DFT results

Within r²SCAN, Be_{Co} in alpha-cobalt (P63/mmc, No. 194) (1 out of 36) is found to have a substitution energy E_sub of 0.04 eV.
Within SG4, Zn_{Pd} in Al5PdY (P4/mmm, No. 123) (1 out of 4) is found to have a substitution energy E_sub of 2.57 eV.
Within r2SCAN+D3(BJ)-ATM, Hg substituting for Zn in MgCdZn2S4 (I-42m) (1 in 8) is found to have a substitution energy E_sub of 1.55 eV.
Al_{Sb} in Sb3Sn (R-3m, No. 166) (1 out of 24) was studied in vdW-DF-C09 (remark: doubtful: it includes the strain energy of another functional's geometry), where its substitution energy E_sub equals 0.37 eV.
La_{Ta} in rhombohedral Ba2BiO6Ta (1 out of 4) was studied in r2SCAN+D3(BJ)-ATM, where its substitution energy E_sub equals 3.82 eV.
Ir_{Ti} in AgTi2 (I4/mmm, No. 139) (1 out of 18) was studied in LDA (remark: doubtful: it includes the strain energy of another functional's geometry), where its substitution energy E_sub equals -0.72 eV.
Within HSE06, Hf_{Nb} (site 1 of 2) in IrNb (Pmma, No. 51) (1 out of 12) is found to have a substitution energy E_sub of -0.31 eV.
Se substituting for Zn in spinel ZnGa2O4 (Fd-3m) (1 in 4) was studied in vdW-DF-C09 (remark: doubtful: it includes the strain energy of another functional's geometry), where its substitution energy E_sub equals 5.15 eV.
Ta_{Ti} (site 1 of 2) in RhTi3 (Cmcm, No. 63) (1 out of 24) was studied in BEEF-vdW (remark: doubtful: it includes the strain energy of another functional's geometry), where its substitution energy E_sub equals 0.24 eV.
Within TM, In_{Sb} in famatinite-type Cu3SbSe4 (1 out of 4) (remark: doubtful: it includes the strain energy of another functional's geometry) is found to have a substitution energy E_sub of -1.06 eV.
Within revTPSS, Sb_{Cr} in Cr4GaW (F-43m, No. 216) (1 out of 16) (remark: doubtful: it includes the strain energy of another functional's geometry) is found to have a substitution energy E_sub of 1.77 eV.
Ge_{Ni} in NiOZr3 (Cmcm, No. 63) (1 out of 6) was studied in N12, where its substitution energy E_sub equals -0.73 eV.
Within BEEF-vdW, Cd_{In} (site 2 of 4) in CuIn5Ni6 (P-6m2, No. 187) (1 out of 15) is found to have a substitution energy E_sub of 0.34 eV.
Within BEEF-vdW, Pb substituting for Al in Nb3Mo3PtAl (R3) (1 in 4) (remark: doubtful: it includes the strain energy of another functional's geometry) is found to have a substitution energy E_sub of 2.08 eV.
Within PET-OMAD-S (machine-learned potential), Au_{Ag} (4-fold site) in Ag2BaBiP (P4/nmm, No. 129) (1 out of 16) is found to have a substitution energy E_sub of -0.02 eV.
Ni_{Fe} in Al4FeMn3 (P4/mmm, No. 123) (1 out of 4) was studied in r²SCAN (remark: doubtful: it includes the strain energy of another functional's geometry), where its substitution energy E_sub equals -1.80 eV.